Computed values

Formula & Space group & Case & Functional & Remark & Result \\
\hline
As1 Mn1 Se1 & P2₁/c & - & r2SCAN & - & magnetic moment per atom 1.33 μB per atom \\
Ga1 Ru2 W1 & Fm-3m & - & r2SCAN & - & average partial charge on ruthenium by Bader partitioning -0.64 e; average partial charge on tungsten by Bader partitioning 0.82 e; average partial charge on gallium by Bader partitioning 0.46 e \\
Ba1 O8 Pt1 V2 & P-3 & - & r2SCAN & - & electron density-of-states effective mass 12 m₀; N_c at 300 K 1e+21 per cm³; energy separation between the two lowest conduction bands 0.06 eV; m_h* 5.3 m₀; m*_DOS,h 12 m₀; hole effective density of states (Nv) at 300 K 1.1e+21 per cm³ \\
SiO₂(101) (I-42d) covered by tetragonal VNi₃(112) & - & - & r2SCAN+rVV10 & this method failed a lab check: work of separation & interfacial work of separation 1.63 J m⁻² \\
Na1 Nb1 Se2 & P6₃/mmc & holes & r2SCAN + spin-orbit coupling & The undoped crystal's own electrons and holes change the coefficient by 10 μV/K or more up to 10¹⁸ per cm³ at 600 K and up to 10¹⁹ at 900 K, and the second set's often at heavier doping and lower temperature too. Those values hang on the gap, and on giving electrons and holes the same relaxation time. r2SCAN usually makes a gap too narrow. HSE06 gives these bands a gap of 0.97 eV & Seebeck coefficient (1e+18 cm⁻³ doping, 600 K) 526 uV/K; Seebeck coefficient (1e+19 cm⁻³ doping, 600 K) 364 uV/K; Seebeck coefficient (1e+20 cm⁻³ doping, 600 K) 189 uV/K; Seebeck coefficient (1e+21 cm⁻³ doping, 600 K) 91 uV/K \\
CoNi5 & Amm2 & - & r2SCAN & - & shear modulus of elasticity 87.9 GPa; elastic modulus 233 GPa; lateral contraction ratio ν 0.33; density 9.25 g/cm³; bulk modulus of elasticity 223 GPa; Ranganathan–Ostoja-Starzewski anisotropy index 0.37 \\
Cd1 Cu2 S1 Se3 Sn1 & Cm & - & MACE-MPA-0 (machine-learned potential) & - & G_VRH 18.32 GPa; Hill-averaged Young's modulus 49.22 GPa; Poisson's ratio from the Hill-averaged bulk and shear moduli 0.343; polycrystalline longitudinal elastic wave velocity v_l 3.794 km s⁻¹; speed of sound (shear waves, polycrystal) 1.853 km s⁻¹; elastic-constant Debye temperature T_D 213.7 K \\
As4 Ga2 Si1 Zn1 & I-42m & - & r2SCAN & - & density 5.00 g/cm³; energy above the lowest-energy combination of other phases 1 meV per atom; atomization energy per atom 3.28 eV atom⁻¹ \\